Simulation summary

* LiCrGe₂O₆ (010) surface (#15), 8.5 Å thick film: PBEsol net magnetization 0.30 μ_B/atom